First-principles data

1. beta-silicon nitride, (Si(N)–O(i)) defect complex: HSE06 (remark: Si_N–O_i can rearrange into a lower defect) metastable (0/-) defect level above the top of the valence band 2.16 eV, metastable (0/-) defect level below the bottom of the conduction band 3.61 eV, metastable (-/2-) defect level above the top of the valence band 5.60 eV, metastable (-/2-) defect level below the bottom of the conduction band 0.18 eV, metastable (2-/3-) defect level above the top of the valence band 4.14 eV, metastable (2-/3-) defect level below the bottom of the conduction band 1.64 eV